First-principles data

compound & space group & theory & result \\
\hline
SrCaSe₂ & P4/mmm, tetragonal & r2SCAN+rVV10 & conventional cell volume 112.9 Å³; number of formula units Z 1 \\
Nb & Fm-3m & MACE-MPA-0 (machine-learned potential) & cell volume V (4 atoms) 75.03 Å³; volume per atom 18.76 Å³ \\
α-gallium oxide & - & r2SCAN & unit cell volume (hexagonal axes, Z = 6) 291.5 Å³ \\
BaSrAgCuO₄ & Pmmm, orthorhombic & LDA & volume of the unit cell (Z = 1) 113.3 Å³ \\
barium sulfate & I4₁/amd, tetragonal & r2SCAN & unit cell volume 385.2 Å³; number of formula units Z 4 \\
molybdomenite (lead selenite) & - & r2SCAN+rVV10 & unit cell volume (Z = 2) 155.4 Å³ \\
SnPtS4 & P2/m & LDA & unit cell volume (6 atoms) 114.7 Å³; volume per atom 19.12 Å³ \\
Pd2Te3 & R-3m & r2SCAN+rVV10 & unit-cell volume (hexagonal axes, 15 atoms) 346.9 Å³ \\
Ta5BAs3 & P63/mcm & PBE & cell volume V 281.0 Å³; number of formula units Z 2 \\
Na₄Fe₂BeAs₄ & I4̄2m, tetragonal & r2SCAN+rVV10 & unit cell volume 435.6 Å³; number of formula units Z 2; volume per atom 19.80 Å³ \\
PtAl₄ & Ccce, orthorhombic & PBE & volume of the unit cell 358.0 Å³; number of formula units Z 4; volume per atom 17.90 Å³ \\
Co₇Pd & P6̄m2, hexagonal & MEAM (force field) & unit cell volume (8 atoms) 94.55 Å³ \\
Rb₂SnTe₄ & P2₁/c, monoclinic & r2SCAN+rVV10 & volume of the conventional unit cell 1192 Å³; number of atoms in the cell 28; volume per atom 42.57 Å³ \\
MgCd3Zn2O6 & P3m1 & SevenNet-l3i5 (machine-learned potential) & volume of the unit cell 175.7 Å³; number of formula units Z 1; volume per atom 14.64 Å³ \\
Sr₂ZnAs₂ & I4/mmm, tetragonal & PET-MAD-S 1.6 (machine-learned potential) & unit-cell volume (10 atoms) 316.6 Å³; volume per atom 31.66 Å³ \\
MgHg2Be2Te5 & I-4m2 & r2SCAN & unit-cell volume 592.6 Å³; number of formula units Z 2; volume per atom 29.63 Å³ \\
CdInGaSe₄ & I4̄, tetragonal & r2SCAN & cell volume (14 atoms) 384.5 Å³; volume per atom 27.46 Å³ \\
CoInTeO₅ & P3, trigonal & r2SCAN+U+rVV10 & volume of the unit cell 595.2 Å³; number of formula units Z 6 \\
AgAl2Se4 & P-42m & r2SCAN & unit-cell volume 177.9 Å³; number of formula units Z 1 \\
HfTiSe2Te2 & P2/m & PBE+D3(BJ) & conventional cell volume 147.3 Å³; number of formula units Z 1 \\
SnGeSi₁₀ & Cm, monoclinic & GFN1-xTB (tight binding) & unit cell volume 548.3 Å³; number of atoms in the cell 24 \\
Zr₄AgGa & I422, tetragonal & SG4 & unit-cell volume (12 atoms) 242.2 Å³ \\
Ti₂Pt₈Zn₃InGa₂ & I4/mmm, tetragonal & PBEsol & cell volume V (Z = 2) 474.8 Å³ \\
Eu₁₃Mn₄Hg₇ & R3m, rhombohedral & PBE+U & unit cell volume (hexagonal axes) 2368 Å³; number of atoms in the cell 72; volume per atom 32.89 Å³ \\